Computed values

Sr₂GaSbS₅ [Cmc2₁] / r2SCAN meta-GGA / highest frozen-ion linear electro-optic coefficient: 1.14 pm/V